1. CaLiRbTe2 (No. 119): PET-OMAD-S (machine-learned potential) enthalpy of formation -1.2 eV atom⁻¹
2. Zr3Gd4O12 (No. 2): HSE06 calculated smallest direct gap 5.78 eV
3. AlGaZn3Se6 (No. 146): r2SCAN (remark: signs depend on the cell's orientation) piezoelectric stress constant (e11) 0.04 C m⁻², piezoelectric stress constant (e14) 0.02 C m⁻², piezoelectric stress constant (e15) -0.06 C m⁻², piezoelectric stress constant (e22) -0.01 C m⁻², piezoelectric stress constant (e31) -0.09 C m⁻², piezoelectric stress constant (e33) -0.03 C m⁻²
4. IrRhHf2As2 (No. 6), hydrogen interstitial: r²SCAN with HSE06 band edges trap level E_t − E_v (0/+1) 0.56 eV, trap depth E_c − E_t (0/+1) 0.00 eV
5. ZrSrSi2O7 (No. 5), temp. 300 K: r2SCAN size of cubic forces relative to harmonic forces in per cent for classical thermal motion 13, four-phonon scattering as a percentage of all scattering of heat-carrying phonons 14, coherence contribution to lattice thermal conductivity in percent 8
6. WTa2 (No. 63): r2SCAN colour parameter L* 77, CIELAB a* 1, color parameter b* 3, CIELAB chroma C* 3
7. CuCo3P4O16 (No. 6), temp. 600 K: r²SCAN+U median group velocity of heat-carrying phonons along the direction of lowest thermal conductivity 1.9 km/s, median relaxation time τ of the heat carriers in the most thermally resistive direction 2.3 ps
8. Ru2EuAs2 (No. 139): r2SCAN optical absorption per unit volume of a small spherical particle in water between 400 and 700 nm 17 μm²/μm³, optical absorption per unit volume of a small spherical particle in water between 700 and 1350 nm 6.6 μm²/μm³
9. LiAgPb2S3 (Cm), on the lattice of NaLiPb2S3: r2SCAN polycrystalline shear wave velocity 1.570 km/s, elastic Debye temperature θ_D 174.7 K
10. AlMnKH6 (No. 187): r2SCAN electron effective mass 2.40 m₀
11. In2TlKBr4 (No. 10): r²SCAN+rVV10 electron effective mass 0.35 m₀
12. GaMg2Ba (No. 129): r2SCAN nearest-neighbour Mg–Ga distance 2.85 Å, nearest-neighbour Ba–Ga distance 3.50 Å